Ir₂CdGa [P4/mmm, No. 123] was studied in HSE06, where its elastic stiffness coefficient c13 equals 157.4 GPa, its elastic stiffness coefficient c33 equals 275.9 GPa, its elastic stiffness coefficient c44 equals 107.7 GPa, its Poisson's ratio (Hill) equals 0.307, its isotropic aggregate VP equals 4.578 km s⁻¹ and its transverse acoustic velocity vT in polycrystalline form equals 2.416 km s⁻¹.

NaVO₂F₂ [P2₁, No. 4] was studied in r2SCAN, where its hull distance equals 0.0 meV atom⁻¹, its energy of cohesion equals 5.02 eV atom⁻¹ and its volumetric mass density equals 3.15 g/cm³.

The point defect Y_Yb in C14 YbOs₂ (1 in 12) was studied in HSE06, where its D(E) averaged from about 0.4 eV below to about 0.4 eV above EF equals 0.886 states/eV per atom.

RuRhGa₂ [Fm3̄m, No. 225] was studied in r2SCAN, where its interband ε2 at 0.5 eV equals 22, its interband ε2 at 0.75 eV equals 12, its interband ε2 at 1 eV equals 8.9, its interband ε2 at 1.25 eV equals 8.0, its interband ε2 at 1.5 eV equals 8.1 and its interband ε2 at 2 eV equals 12.

Within r2SCAN, the B2 MnZn (111) surface [Pm3̄m, No. 221] (top layer a half layer of Mn, then Zn) is found to have a surface energy σ of 1.65 J/m².

Within PBEsol, NaLiH₄O₂BrI [Pm, No. 6] is found to have a volume per atom of 15.4 Å³ per atom.

MnS2 [P21/m] was studied in r²SCAN+rVV10, where its net magnetization equals 0.00 μ_B/atom.

Within HSE06, Hf₂CrN [P6₃/mmc, No. 194] (remark: not the ground state; doubtful: it includes the strain energy of another functional's geometry) is found to have an E_f of -0.70 eV atom⁻¹.

the B1 strontium oxide (210) surface (top layer a half layer of SrO, then SrO) was studied in r2SCAN, where its surface energy σ equals 1.03 J/m².

K3Cu2ZnF9 [C2] was studied in r²SCAN+U, where its Bader volume averaged over K sites equals 17.6 Å³, its Bader volume averaged over Cu sites equals 8.6 Å³, its Bader volume averaged over Zn sites equals 8.3 Å³ and its Bader volume averaged over F sites equals 13.4 Å³.

Within r2SCAN, KCaP [P-62m] is found to have an E_f of -0.62 eV atom⁻¹.

BaPb [Cmcm, No. 63] was studied in r2SCAN, where its abs. cross section per particle volume (small sphere in water, 400–700 nm) equals 14 μm²/μm³ and its abs. cross section per particle volume (small sphere in water, 700–1350 nm) equals 3.7 μm²/μm³.

VRh6Sn [P4/mmm] was studied in r2SCAN, where its V 3d PDOS at EF (states/eV/V atom) equals 0.58, its Rh 4d PDOS at EF (states/eV/Rh atom) equals 0.56, its Sn 5s PDOS at EF (states/eV/Sn atom) equals 0.030 and its Sn 5p PDOS at EF (states/eV/Sn atom) equals 0.12.

Within r²SCAN+rVV10, germanium disulfide [P4₂/nmc, No. 137] (at 300 K) is found to have a median phonon MFP for thermal transport of 54 nm, a median group velocity of heat-carrying phonons of 3.7 km s⁻¹ and a median phonon lifetime (heat-carrying modes) of 13 ps.

AsNO [P3₂, No. 145] was studied in r²SCAN+D3(BJ), where its average high-frequency dielectric constant equals 4.137, its mean long-wavelength refractive index equals 2.034 and its extraordinary minus ordinary refractive index equals 0.063.

Within r2SCAN, MgRhZn₄ [F4̄3m, No. 216] is found to have an average Bader charge of Mg of 1.62 e, an average Bader charge of Rh of -0.99 e and an average Bader charge of Zn of -0.16 e.